With HSE06 hybrid DFT, we obtain for a fluorine atom occupying an oxygen lattice site in potassium metaphosphate (KPO3) [P21/c] (site 4e at 0.27 0.55 0.03) an E(+/-) - E_VBM of 4.30 eV and an E_CBM - E(+/-) of 2.74 eV.
Calculations on a nitrogen interstitial in Hf2(CN2)N2 [P-3m1] with r²SCAN with HSE06 band edges (remark: further charges may be stable) yield an E_ZPL (hole capture, initial charge -2) of 2.09 eV, a relaxation energy E_rel (hole capture, initial charge -2) of 1.26 eV, an average phonon energy ⟨ħω⟩ for hole trapping at a defect of charge -2 of 47 meV, a classical energy barrier for hole capture by multiphonon emission at charge -2 of 0.14 eV, a PL peak position for radiative hole capture by the -2 charge state of 0.83 eV and a photoluminescence linewidth at 300 K for recombination of a valence-band hole with the defect in charge state -2 of 0.67 eV.
Calculations on a zirconium atom occupying a hafnium site in non-crystalline Hf12.5Al25O62.5 (mean over sites) with r2SCAN meta-GGA (remark: the same calculation in HSE06 failed its lab check; a learned potential made the glass) yield an E(+/0) - E_VBM of 0.12 eV and an E(0/-) - E_VBM of 4.43 eV.
With r2SCAN meta-GGA, we obtain for Ta4Nb3(10-11) [R-3m] (terminated by Nb over Nb and Ta) an electron work function of 3.78 eV.
With HSE06 hybrid DFT, we obtain for Mg6SO3Se2 [P1] a volumetric mass density of 3.073 g/cm^3, an average nearest-neighbor distance ⟨dNN⟩ of 2.110 angstrom, a cell length a of 6.192 angstrom, a b of 6.220 angstrom, a unit-cell edge length c of 6.412 angstrom and a mean separation ⟨d⟩ between sulfur and its 4 closest neighbors of 2.407 angstrom.
With rev-vdW-DF2, we obtain for NiPt3O8 [P-3m1] (+0.75% biaxial strain in the (0001) plane) a mean atomic volume of 11.4 Å³/atom.
With DFT (PBEsol), we obtain for CaIr2O6(10-11) [P-31m] (6.6 Å film) a magnetization M of 0.04 μ_B/atom.
With HSE06 hybrid DFT, we obtain for K3Ca2NpO6 [C2/m] a computed smallest direct gap of 3.22 eV.
With r²SCAN with spin–orbit coupling, we obtain for Sn4(C2O4)(PO4)2 [P21/c] a valence-band spin splitting of 0.00 meV, a spin-splitting parameter α of the valence band of 0.00 eV Å, a spin splitting ΔCB of 0.00 meV and a k-linear conduction-band spin-splitting coefficient of 0.00 eV Å.
With r2SCAN meta-GGA, we obtain for AgBi2O4 [P4/ncc] a largest phonon frequency in the Brillouin zone of 569 1/cm, a phonon band center of 263 1/cm, a Debye temperature θD from the average phonon frequency of 504 K, a widest gap in the phonon density of states of 0 1/cm, a ZPE of 48.8 meV atom⁻¹ and a cv at 298 K of 0.251 kJ/(kg K).
With PET-OMat-S (machine-learned potential), we obtain for V5W3Pd4 [I4mm] a mean atomic volume of 14.8 Å³/atom.
With r²SCAN with spin–orbit coupling, we obtain for C10H6Br2 [Pnma] a valence-band spin splitting of 0.00 meV, a spin-splitting parameter α of the valence band of 0.00 eV Å, a spin splitting ΔCB of 0.00 meV and a k-linear conduction-band spin-splitting coefficient of 0.00 eV Å.
With DFT (PBEsol), we obtain for Ta3Ga2N [P4132] a shear modulus of elasticity of 111 GPa and a Young's modulus E of 286 GPa.
With r2SCAN meta-GGA, we obtain for Ga5P3As2(010) [Cm] (5.9 Å film) a valence band maximum below the vacuum level of 5.49 eV.
With r2SCAN meta-GGA, we obtain for Rb2SrCd2O4 [C2/m] (on the lattice of Rb2BaCd2O4) a computed direct gap Eg,dir of 1.665 eV.
With r²SCAN+rVV10 with HSE06 band edges, we obtain for fcc silver (111) on spinel magnesium orthogermanate (111) (remark: this method failed a lab check: a barrier's change between two metals on one substrate) a Schottky barrier Φn of 0.532 eV and a Schottky barrier Φp of 4.72 eV.
With r²SCAN+rVV10, we obtain for the neutral tellurium vacancy in zirconium silicon telluride (ZrSiTe) [P4/nmm] (Te-rich) a formation energy before geometry optimization of 3.26 eV.
With r²SCAN+rVV10, we obtain for CoPd3Te8 [C2/m] an Im ε_inter at ħω = 3 eV of 9.8 and an Im ε_inter at ħω = 5 eV of 4.0.
With HSE06 hybrid DFT, we obtain for the germanium–vacancy complex (Ge_Ga–V_Ga) in gallium(III) nitride (GaN) an E_bind for EF at the VBM (positive if bound) of -0.35 eV, an E_bind for EF at midgap (positive if bound) of 0.95 eV, an E_bind for EF at the CBM (positive if bound) of 1.50 eV and an E_bind for neutral defects (positive if bound) of 2.60 eV.
Calculations on ZrCrCo [Amm2] with r2SCAN meta-GGA yield a log-log slope of magnetic moment versus volume of 2.70 and a hydrostatic bulk modulus of 105 GPa.
Calculations on Hf2TiMoN2 [Amm2] with DFT (PBEsol) yield an E_f of -1.17 eV/atom.
With r2SCAN meta-GGA, we obtain for LiCa2Zn2P3 [P63/mmc] a first-neighbor distance r(Li–P) of 2.36 angstrom, a first-neighbor distance r(Zn–P) of 2.46 angstrom and a first-neighbor distance r(Ca–P) of 2.95 angstrom.
Calculations on C10H12Cl2N2 [P21/c] with r²SCAN+rVV10 yield a principal EFG component Vzz at the N site of 2.78 ×10²¹ V/m², a ηQ(N) of 0.12, an absolute value of eQV_zz/h at the nitrogen nucleus of 1.38 MHz, a highest nuclear quadrupole resonance frequency of nitrogen of 1.07 MHz, a principal EFG component Vzz at the Cl site of -2.36 ×10²¹ V/m² and a ηQ(Cl) of 0.20.
With GW (G₀W₀@HSE06), we obtain for Mg3BN3 [P4/mmm] (+1.5% uniaxial strain along [001], other dimensions held) a computed Eg of 2.17 eV.